Simulation summary

CaHe2TiF6 in Fm-3m, on the lattice of CaHe2ZrF6
functional: HSE
theoretical smallest direct gap: 6.838 eV

tetragonal GaCd2CsSe4 in I-42m
functional: r2SCAN+D3(BJ)-ATM
lowest optical phonon at the zone centre (negative if imaginary): 30.15 cm⁻¹

rhombohedral Sc2SbTe in R-3m
functional: AM05
formation energy: -1.1 eV/atom

Nb2Rh2InSb in I-42d, holes
functional: HSE06 with spin–orbit coupling
highest power factor over relaxation time (with a coefficient of at least 100 microvolt per K, 300 K): 5.5 ×10¹⁰ W/(m K² s)

cubic W2VTa in Fm-3m
functional: r²SCAN
states at the Fermi level: 0.81 per eV per atom

orthorhombic GaCo2 in Pnma
functional: r2SCAN with spin–orbit coupling
spin magnetisation: 0.99 T

AgCuBi in I4/mmm, +1.2% uniaxial strain along [100]
functional: GGA-PBEsol
density of states within about 0.2 eV of the Fermi level: 0.434 states/eV per atom
energy relative to the unstrained cell: 0.536 meV/atom
uniaxial stress, positive in tension: 0.794 GPa

tetragonal HfGeO4 in I41/a, +2.4% biaxial strain parallel to (001)
functional: GGA-PBEsol
lowest optical phonon at the zone centre (negative if imaginary): 135.4 cm⁻¹
mean electronic relative permittivity: 4.841
long-wavelength refractive index (mean over directions): 2.200
birefringence (extraordinary less ordinary index): -0.083

Cu2WSe4 in I-42m, holes
functional: HSE06 with spin–orbit coupling
highest power factor over relaxation time (with a coefficient of at least 100 microvolt per K, 300 K): 11 ×10¹⁰ W/(m K² s)

monoclinic MnH2Cl4 in C2/m
functional: r2SCAN+U+rVV10
mean electron effective mass: 2.00 m_e

Gd3MgAlS7 in P63, at 300 K
functional: r²SCAN
lattice thermal conductivity: 1.9 W/(m K)
isotopically pure lattice thermal conductivity: 2.0 W/(m K)
lattice thermal conductivity in 100 nm grains: 1.3 W/(m K)
lattice thermal diffusivity: 1.1 mm²/s
isochoric heat capacity: 1.75 MJ/(m³ K)
heat capacity weighted anharmonic linewidth percent of frequency: 2.0

triclinic CrPd2O6 in P-1, absolute temperature 600 K
functional: r2SCAN+rVV10
frequency below which heat is carried (50%): 97 cm-1
frequency below which heat is carried (90%): 226 cm-1

orthorhombic SnGeO4 in Cmmm, holes
functional: r2SCAN with spin–orbit coupling
highest power factor over relaxation time (300 K): 4.8 ×10¹⁰ W/(m K² s)
highest power factor over relaxation time (600 K): 13 ×10¹⁰ W/(m K² s)
highest power factor over relaxation time (900 K): 23 ×10¹⁰ W/(m K² s)

monoclinic SnIn2Se4 in C2/m
functional: optB88-vdW
volume: 29 Å³/atom

tetragonal Al2Y3 in I4/mcm
functional: r²SCAN
mean Bader basin volume (Y): 19.3 Å³
mean Bader basin volume (Al): 37.4 Å³

LiYAs2O7 in C2
functional: r²SCAN
distance to the next valence band: 0.13 eV